At the r2SCAN level, monoclinic Y2PtGa3 (Cm) shows a conventional cell volume of 238.1 Å³, a number of formula units Z of 2 and a volume per atom of 19.84 Å³.

According to PBE+D3, Sc5Si3 (P63/mcm) has a volume of the unit cell (Z = 2) of 302.1 Å³.

At the r2SCAN level, brenkite (Ca2(CO3)F2) shows a cell volume (Z = 4) of 373.1 Å³.

According to r2SCAN0, xenotime holmium phosphate has a cell volume of 278.4 Å³ and a number of atoms in the cell of 24.

According to PBEsol, tetragonal La3Ag (P4/mmm) has a conventional cell volume (Z = 1) of 119.0 Å³.

At the r2SCAN+rVV10 level, NaGaTe2 (I4/mcm) shows a unit cell volume of 454.7 Å³ and a number of atoms in the cell of 16.

At the r2SCAN level, triclinic Ba3Al3N5 (P-1) shows a cell volume V (22 atoms) of 356.4 Å³ and a volume per atom of 16.20 Å³.

According to PBEsol, CoPt2CuAl8 (Cmmm) has a unit-cell volume of 396.3 Å³ and a number of formula units Z of 2.

At the HSE06 level, rhombohedral KAgF2 (R-3m) shows a conventional cell volume (hexagonal axes, 12 atoms) of 273.4 Å³.

According to GFN1-xTB (tight binding), cubic ordered Si0.5Sn0.5 (Pm-3m) has a cell volume V of 34.40 Å³ and a number of atoms in the cell of 2.

According to GFN1-xTB (tight binding), NaCl-type boron arsenide has a unit cell volume (Z = 4) of 91.70 Å³ and a volume per atom of 11.46 Å³.

According to vdW-DF-cx, orthorhombic Ir4PtCu (Amm2) has a volume of the unit cell (12 atoms) of 168.6 Å³.

At the PBE level, orthorhombic Cs4MnCoS4 (I222) shows a volume of the unit cell (20 atoms) of 665.7 Å³.

At the MEAM (force field) level, MnFe (C2/m) shows a conventional cell volume of 96.40 Å³, a number of formula units Z of 4 and a volume per atom of 12.05 Å³.

At the PBEsol level, rhombohedral Ba2PCl (R-3m) shows a conventional cell volume (hexagonal axes) of 407.0 Å³, a number of formula units Z of 3 and a volume per atom of 33.92 Å³.

According to r2SCAN, cubic Cs3SO4F (P-43m) has a unit cell volume of 208.8 Å³ and a number of formula units Z of 1.